Computed values

crystal & symmetry & system & experiment & functional & remark & result \\
\hline
Ga₂CaAs₂O₇ & R32 & - & - & r2SCAN meta-GGA & without LO-TO splitting & top zone-centre optical mode 951 cm⁻¹ \\
HfCd & P4/nmm & - & - & r2SCAN meta-GGA & - & partial DOS of Hf 5d states at E_F per eV and Hf atom 0.67; partial DOS of Cd 4d states at E_F per eV and Cd atom 0.006 \\
ZrBaO₃ & P6₃/mmc & - & ZrBaO3 (Pm-3m): electronic permittivity 4 & r2SCAN meta-GGA & - & lowest ω_opt(Γ) (< 0 if imaginary) -84.38 cm⁻¹; mean electronic dielectric constant ε_∞ 4.293; direction-averaged n(0) 2.072; birefringence (n_e − n_o) 0.007 \\
a-La₀.₄O₀.₆ & - & nitrogen in an interstitial position (Nᵢ), ⟨…⟩ over sites & - & HSE06 hybrid DFT & this method failed its lab check; a learned potential made the glass & effective Hubbard correlation energy U of the defect in the 0 charge state 0.25 eV; effective Hubbard correlation energy U of the defect in the -1 charge state 0.79 eV; effective Hubbard correlation energy U of the defect in the -2 charge state -0.73 eV \\
Zn₂Rh₄TiGe & P4/mmm & silicon substituting for germanium (Si(Ge)), 1 of 4 replaced & - & GGA-PBEsol & - & energy of substitution -0.70 eV \\
BaDy2PdO5 & P4/mbm & Mg on Dy's site & - & r2SCAN with HSE06 band edges & further charges may be stable; 4f levels left out & (0/−1) charge transition level above the VBM 0.64 eV; (0/−1) charge transition level below the CBM 3.25 eV \\
ZnPt₅Te & P4/mmm & - & - & r2SCAN meta-GGA & - & principal component of the electric field gradient at the zinc site -0.50 ×10²¹ V/m²; EFG asymmetry (Zn) 0.00; magnitude of e²qQ/h at the Zn site 1.48 MHz; highest-frequency Zn NQR line 0.443 MHz; EFG asymmetry (Te) 0.00 \\
ε-ZnO₂H₂ & - & - & - & GW (G0W0 from r2SCAN) & - & computed lowest direct bandgap 6.17 eV; Z_VBM 0.79; quasiparticle residue at the bottom of the conduction band 0.86; computed band gap including spin-orbit coupling 6.16 eV; computed lowest direct energy gap with spin–orbit effects 6.16 eV \\
Ti4Nb3 & R-3m & - & - & r2SCAN meta-GGA & - & electronic density of states near the Fermi level (within about 0.2 eV) 1.372 states/eV per atom \\
Mo₂AcRbO₇ & P4/mmm & - & - & r2SCAN+U shifted to the HSE06 gap & - & n(E ⊥ c) at 589 nm 2.35; refractive index for 589 nm light polarised parallel to the c-axis 2.30 \\
YbCO₃ & Pmmn & - & - & r2SCAN shifted to the HSE06 gap+SOC & - & direct-transition absorption onset at α = 1 × 10⁴ cm⁻¹ 2.92 eV; computed absorption edge offset above E_g 0.03 eV; direct-transition absorption onset at α = 10 × 10⁴ cm⁻¹ 3.02 eV; direct absorption coefficient at 589 nm 0.00 per μm; limiting efficiency of a 0.5-micrometre-thick solar cell based on the direct absorption spectrum 5.5 % \\
La3Ir2Si4 & C2/m & - & - & r2SCAN meta-GGA & - & ΔH_f -0.96 eV per atom \\
GeSeS & I-42d & - & - & GGA-PBEsol & - & net magnetic moment μ 0.00 μ_B/atom \\
Al₅Zn₄ & I4/mmm & - & - & r2SCAN meta-GGA & - & atomic volume 15.4 A^3/atom \\
InAs/a-B₂O₃ interface & - & - & - & r2SCAN meta-GGA & a learned potential made the glass; this method failed its lab check & mass density of the insulator 1.553 g/cm3; optical permittivity of the dielectric 1.930 \\
Mg16Al13 & R3m & - & - & r2SCAN meta-GGA & - & atomic volume 19.6 A^3/atom \\
CsK2TiBr6 & P1 & - & - & r2SCAN+U+rVV10 & - & electron effective mass along the c axis 19 mₑ; m_e* at 19° from the (010) plane normal 34 mₑ \\
SiGe/a-Zr₀.₆Hf₀.₄O₂ interface & - & - & - & dielectric-dependent PBE0 & a learned potential made the glass; this method failed its lab check & computed electronic band gap of the insulating layer 5.633 eV \\
Pd2CdZn6 & P-62m & - & - & HSEsol+SOC & - & electronic density of states near the Fermi level (within about 0.2 eV) 0.219 states/eV per atom \\
AuAgV₄S₈ & Cm & P = 4.5 GPa & - & SevenNet-0 (machine-learned potential) & - & atomic volume 18.1 A^3/atom \\
L-SbOF & Pnma & tin substituting for antimony (Sn(Sb)) & - & r2SCAN+rVV10 with HSE06 band edges & - & (+1/0) charge transition level above the VBM 1.10 eV; (+1/0) charge transition level below the CBM 3.08 eV; (0/−1) charge transition level above the VBM 1.18 eV; (0/−1) charge transition level below the CBM 3.00 eV \\
Ba₄SbI₃ & P2/c & - & - & r2SCAN+rVV10 & - & computed band gap including spin-orbit coupling 0.00 eV \\
VCuTl₂Cl₆ & P-3m1 & - & - & r2SCAN+U+rVV10 shifted to the HSE06 gap & - & n(0) 2.12; high-frequency relative permittivity 4.51; n(589 nm) 2.05; long-wavelength Δn 0.103; optical birefringence at 589 nm 0.641; direct-transition absorption onset at α = 1 × 10⁴ cm⁻¹ 1.76 eV \\
Ti2MnNiRh2Al2 & P-4m2 & - & - & r2SCAN meta-GGA & - & partial DOS of Ti 3d states at E_F per eV and Ti atom 0.33; partial DOS of Mn 3d states at E_F per eV and Mn atom 0.38; partial DOS of Ni 3d states at E_F per eV and Ni atom 0.72; partial DOS of Rh 4d states at E_F per eV and Rh atom 0.28; partial DOS of Al 3p states at E_F per eV and Al atom 0.17 \\